{"compound": "ZrHfAsP", "space_group": "P-6m2, no. 187", "method": "hybrid DFT (HSE06)", "unit cell volume [Å³]": 151.3, "number of atoms in the cell": 8}
{"compound": "HgCa2As2", "space_group": "Cmc2_1, no. 36", "method": "hybrid DFT (HSE06)", "cell volume [Å³]": 510.2, "number of formula units Z": 4}